Computed values

We ran r2SCAN on tetragonal LaIrGeO [P4/nmm] and found that its formation energy per atom is -2.00 eV atom⁻¹.

We ran r2SCAN+U+rVV10 on scacchite (MnCl2) [R-3m] and found that its mean on-site force constant Φ_ii of Mn is 92 N/m and its mean on-site force constant Φ_ii of Cl is 73 N/m.